Computed values

When substitutional Ni on the Ga site (NiGa) in ordered Ga0.75Al0.25N (Cm, #8) (site at 0 0 0, multiplicity 2, Wyckoff letter a) is calculated with r²SCAN with HSE06 band edges (remark: further charges may be stable), the zero-phonon line for hole capture in charge state -1 is 2.25 eV, the lattice relaxation energy for hole capture by the -1 charge state is 0.46 eV, the average vibrational quantum for hole capture by a center of charge -1 is 68 meV, the lower-bound estimate of the Huang–Rhys parameter S for hole trapping in charge state -1 is 6.7, the classical barrier height E_b for nonradiative h⁺ capture at q = -1 is 1.75 eV and the emission peak energy for radiative hole capture in charge state -1 is 1.79 eV.
We ran r²SCAN with HSE06 band edges on Si on B's site in CsNbB2O6 (Pmn21) and found that its zero-phonon line for hole capture in charge state 0 is 4.13 eV, its lattice relaxation energy for hole capture by the 0 charge state is 0.97 eV, its average vibrational quantum for hole capture by a center of charge 0 is 102 meV, its classical barrier height E_b for nonradiative h⁺ capture at q = 0 is 2.56 eV, its emission peak energy for radiative hole capture in charge state 0 is 3.16 eV and its PL band width W(300 K) for hole capture by the 0 state is 0.76 eV.
We ran r²SCAN with HSE06 band edges on N on O's site in RbMoO3(IO3) (Pna21) (site 4a at 0.06 0.52 0.97) (remark: further charges may be stable) and found that its zero-phonon line (ZPL) for electron capture at q = 0 is 2.23 eV, its E_rel (e⁻ capture at q = 0) is 1.26 eV, its mean energy of the phonons coupled to electron capture by a center of charge 0 is 53 meV, its lower bound on the Huang–Rhys factor S for electron capture in charge state 0 is 23.6, its classical ΔE_b for nonradiative electron capture at charge 0 is 0.19 eV and its free-to-bound emission peak (radiative electron capture, initial q = 0) is 0.97 eV.
We ran r²SCAN with HSE06 band edges on an O vacancy (VO) in Sr2Sc2(B2O5)(BO3)2 (P-1, #2) (2i position, fractional coordinates 0.04, 0.24, 0.56) and found that its zero-phonon line for hole capture in charge state 0 is 3.49 eV, its lattice relaxation energy for hole capture by the 0 charge state is 1.57 eV, its average vibrational quantum for hole capture by a center of charge 0 is 88 meV, its lower-bound estimate of the Huang–Rhys parameter S for hole trapping in charge state 0 is 17.7, its classical barrier height E_b for nonradiative h⁺ capture at q = 0 is 0.59 eV and its emission peak energy for radiative hole capture in charge state 0 is 1.92 eV.